DFT results

r²SCAN+U run on Sr3Ti2MoO9 [#12] finished: energy above hull (E_hull) = 7 meV atom⁻¹, volumetric mass density = 5.39 g cm⁻³
LDA run on cesium ozonide (CsO3) [#14], (010) surface, 9.0 Å thick (remark: doubtful: the cell's symmetry or starting geometry may have kept it from a lower structure) finished: work function φ = 3.92 eV
r²SCAN+rVV10 run on BiIn2Se4 [P4/nnc] finished: electron effective mass in the ab plane = 0.46 m_0, c-axis electron effective mass = 0.25 m_0
r²SCAN and r²SCAN+rVV10 run on PtSeS [#11] finished: frequency of the highest polar LO mode = 330 cm⁻¹
r²SCAN+rVV10 run on RbTe6 [#15] finished: principal component of the electric field gradient at the rubidium site = -1.90 ×10²¹ V/m², EFG asymmetry (Rb) = 0.44, Rb quadrupolar coupling constant C_Q (absolute value) = 6.13 MHz, position of the highest-frequency peak in the rubidium NQR spectrum = 3.16 MHz
r²SCAN run on B4AsP3(116) surface [#121] (remark: may be polar) finished: specific surface energy = 1.99 J/m^2
r²SCAN+rVV10 run on C13H17ClN4O3 [P-1] finished: 2p-projected electron count per N site in the occupied bands = 3.0, mean energy of the filled nitrogen 2p states measured from the valence band edge = -5.54 eV, 3p-projected electron count per Cl site in the occupied bands = 5.7, mean energy of the filled chlorine 3p states measured from the valence band edge = -0.43 eV
r²SCAN run on Ni6AlGe [#123] finished: bare Drude plasma energy = 4.50 eV, lowest unscreened intraband plasma energy over electric-field directions = 3.75 eV, first (lowest) plasmon energy = 18.67 eV, plasmonic quality factor −ε_1/ε_2 at 633 nm = 0.50, solar absorptance α_s (opaque) = 36 %, visible light transmittance of a 10 nm film = 27 %
r²SCAN run on Cs2Rb2IrO4 [C2/m] finished: dE_g/dP = -25.6 meV/GPa, calculated slope of E_g versus the natural logarithm of volume = 0.63 eV, calculated derivative of the smallest direct gap with respect to ln V = 0.54 eV, d ln μ/d ln V of the magnetic moment μ = 0.06, bulk modulus B = 24.7 GPa
HSE run on ZnIn2S2Se2 [#1] finished: lowest zone-centre optic mode frequency (negative when imaginary) = 75.10 cm⁻¹
r²SCAN+U+rVV10 and HSE06 run on RbVCl3 [#194] finished: high-frequency dielectric constant ε_∞ = 2.93, phonon contribution to the static permittivity = 3.84, refractive index n = 1.71, optical birefringence = 0.115, reflectance in the transparent region below the gap = 0.069, α_e = 11.8 Å³ per formula unit
GFN1-xTB (tight binding) run on TiO [P-62m], -0.8% biaxial strain in the (10-10) plane (remark: without LO-TO splitting) finished: highest Γ-point phonon frequency = 483 cm⁻¹
r²SCAN run on Sc4Co2Rh [#166] (remark: metallic, and in good metals electrons carry most of the heat) finished: Pugh's ductility index (B/G) = 1.86, longitudinal speed of sound = 5.20 km/s, shear wave velocity = 2.91 km/s, Debye velocity = 3.24 km/s, Debye temperature θ_D = 371 K, κ_min = 0.91 W/(m·K)
HSE run on MgV2Cl6 [#12] finished: maximum absolute local magnetic moment on V (atomic-sphere integration) = 2.49 μB
GGA-PBEsol run on Ga4Al3InAs6Bi2 [#8] finished: atomic volume = 25.5 Å³ per atom
r²SCAN run on Ba2TiSnO6 [Fm-3m] finished: atomic volume = 13.4 Å³ per atom